Computed values

Within r2SCAN, InTe [Pnnm] (remark: doubtful: it relaxed to a cell whose proportions differ from the given one's by over 8%) is found to have a frequency of the highest optical mode at Γ in the computed cell of 195.2 cm-1.
Within HSE06, orthorhombic Al4 Ba1 S4 Se4 Sr1 [C222, no. 21] is found to have a frequency of the highest optical mode at Γ in the computed cell of 486.6 cm-1 and a mixing energy relative to BaAl2S2Se2 and SrAl2S2Se2 in the Cccm structure of 2.344 meV per atom.
monoclinic Sb1 Se5 [P2/m, no. 10] was studied in PET-OMAD-S (machine-learned potential), where its frequency of the highest optical mode at Γ in the computed cell equals 200.2 cm-1.
Within SevenNet-0 (machine-learned potential), orthorhombic Cd1 Mn6 V3 Zn2 [Cmmm, no. 65] (remark: doubtful: it relaxed to a cell whose proportions differ from the given one's by over 8%) is found to have a frequency of the highest optical mode at Γ in the computed cell of 261.4 cm-1 and a mixing energy relative to VMn2Zn and VMn2Cd in the P4/mmm structure of 23.90 meV per atom.
Within PET-MAD-S 1.6 (machine-learned potential), tetragonal Cl1 I5 Rb2 Zr1 [I4mm, no. 107] is found to have a frequency of the highest optical mode at Γ in the computed cell of 311.6 cm-1.
Cd4Zn2Se3STe2 [C2] was studied in HSE06, where its frequency of the highest optical mode at Γ in the computed cell equals 259.9 cm-1 and its mixing energy relative to Cd2ZnS2Te and Cd2ZnSe2Te in the Imm2 structure equals 1.616 meV per atom.
Within PBEsol, rhombohedral boron subarsenide [R-3m, no. 166] is found to have a frequency of the highest optical mode at Γ in the computed cell of 1018 cm-1.
Within vdW-DF-C09, monoclinic Cl4 Hf1 I2 Tl2 [C2/m, no. 12] is found to have a frequency of the highest optical mode at Γ in the computed cell of 320.5 cm-1.